DFT-r2SCAN gives Ca19Ag8N7 [Fm-3m] an E_hull of 54 meV atom⁻¹, an E_coh per atom of 3.44 eV atom⁻¹, a density of states at the Fermi level of 0.55 per eV per atom, a bare electronic specific heat coefficient γ of 43.9 mJ/(mol K²) and a mass density of 3.77 g cm⁻³. DFT-r2SCAN gives ZnGa6Al12 [R-3] an E_hull of 116 meV atom⁻¹, an E_coh per atom of 3.13 eV atom⁻¹, a density of states at the Fermi level of 0.36 per eV per atom, a bare electronic specific heat coefficient γ of 16.1 mJ/(mol K²) and a mass density of 4.07 g cm⁻³. DFT-r2SCAN gives CaYNi2Ge4 [Amm2, orthorhombic] an E_hull of 0.0 meV atom⁻¹, an E_coh per atom of 4.54 eV atom⁻¹, a density of states at the Fermi level of 0.34 per eV per atom, a bare electronic specific heat coefficient γ of 6.40 mJ/(mol K²) and a mass density of 6.23 g cm⁻³. DFT-r2SCAN predicts that HfTa3Nb [Cmcm, orthorhombic] has an E_hull of 78 meV atom⁻¹, an E_coh per atom of 7.26 eV atom⁻¹, a density of states at the Fermi level of 1.31 per eV per atom, a bare electronic specific heat coefficient γ of 15.45 mJ/(mol K²), a mass density of 14.42 g cm⁻³ and an E_form (SOC) of 0.069 eV atom⁻¹. DFT-r2SCAN predicts that silver gallium oxide (AgGaO2) [Pna21, orthorhombic] has a constant-volume heat capacity at 50 K of 26.0 J/(mol K), a constant-volume heat capacity at 100 K of 45.2 J/(mol K), a constant-volume heat capacity at 200 K of 68.4 J/(mol K), a constant-volume heat capacity at 298 K of 80.4 J/(mol K), a constant-volume heat capacity at 600 K of 93.6 J/(mol K) and a constant-volume heat capacity at 1000 K of 97.2 J/(mol K). PBEsol+DMFT gives 2H-niobium disulfide (NbS2) (-0.75% uniaxial strain along [1-100]) a Sommerfeld coefficient of 7.551 mJ/(mol K²). As measured, unstrained NbS2 (2H, P63/mmc) has a Sommerfeld coefficient of 18 mJ/(mol K²) (approximate value). r²SCAN+rVV10 gives amorphous SiO2-MgO-La2O3 (molar ratio 68.8:27.1:4.2) (remark: a learned potential made the glass) a vibrational entropy at 300 K of 1.85 k_B per atom and a zero-point vibrational energy of 94.1 meV atom⁻¹. DFT-r2SCAN gives ScSn5 [Cmmm, orthorhombic] an E_hull of 173 meV atom⁻¹, an E_coh per atom of 3.45 eV atom⁻¹, a density of states at the Fermi level of 0.59 per eV per atom, a bare electronic specific heat coefficient γ of 8.40 mJ/(mol K²), a mass density of 6.90 g cm⁻³ and an E_form (SOC) of -0.061 eV atom⁻¹. r²SCAN+U gives Co(VO)2(PO4)2 [P21/c, monoclinic] a constant-volume heat capacity at 50 K of 26 J/(mol K), a constant-volume heat capacity at 100 K of 90 J/(mol K), a constant-volume heat capacity at 200 K of 189 J/(mol K), a constant-volume heat capacity at 298 K of 246 J/(mol K), a constant-volume heat capacity at 600 K of 326 J/(mol K) and a constant-volume heat capacity at 1000 K of 354 J/(mol K). DFT-r2SCAN gives CeScGe [I4/mmm, tetragonal] an E_coh per atom of 4.73 eV atom⁻¹, a density of states at the Fermi level of 0.79 per eV per atom, a bare electronic specific heat coefficient γ of 5.61 mJ/(mol K²) and a mass density of 5.67 g cm⁻³. r²SCAN, harmonic gives AgAl3As2Te2 [P-4m2, tetragonal] an upper bound over lower bound of the lowest forbidden phonon frequency range (DFT-r2SCAN, 1 if there is none) of 1.45, a zero-point energy (r2SCAN) of 35.0 meV atom⁻¹ and a vibrational entropy S_vib at 298 K (r2SCAN) of 274.4 J/(mol K). PBEsol+DMFT gives VCu [P4/mmm] a Sommerfeld coefficient of 9.610 mJ/(mol K²). DFT-r2SCAN gives La2AgGa [P4/mmm, tetragonal] an E_hull of 24 meV atom⁻¹, an E_coh per atom of 3.85 eV atom⁻¹, a density of states at the Fermi level of 0.61 per eV per atom, a bare electronic specific heat coefficient γ of 5.80 mJ/(mol K²) and a mass density of 6.94 g cm⁻³. DFT-r2SCAN predicts that ordered Mg0.5Cd0.5SiAs2 [I-4, tetragonal] has an α_V/3 (300 K) of 4.906 10⁻⁶/K, a Grüneisen constant γ at 300 K of 0.630, an isobaric heat capacity at 300 K of 89.88 J/(mol K) and an absolute entropy at 298.15 K of 122.64 J/(mol K). PBEsol+DMFT predicts that Be4FePb [F-43m, cubic] has a Sommerfeld coefficient of 2.376 mJ/(mol K²). r²SCAN+U gives Sr2MnHfO6 [I4/m] a phonon entropy S_ph(50 K) of 14 J/(mol K), a phonon entropy S_ph(100 K) of 57 J/(mol K), a phonon entropy S_ph(200 K) of 145 J/(mol K), a phonon entropy S_ph(298 K) of 218 J/(mol K), a phonon entropy S_ph(600 K) of 371 J/(mol K) and a phonon entropy S_ph(1000 K) of 493 J/(mol K).